DFT results

r2SCAN+U predicts that MgMnWO6 [P42nm] has a Neel temperature of 30 K, a mean field temperature of 39 K, a Curie Weiss temperature of -1.3 K, a magnon bandwidth of 9.3 meV and a fastest magnon speed of 2.1 km/s.
r²SCAN gives TaRuP [Pnma] a mean phonon frequency (Ta) of 126 cm-1, a mean phonon frequency (Ru) of 196 cm-1 and a mean phonon frequency (P) of 354 cm-1.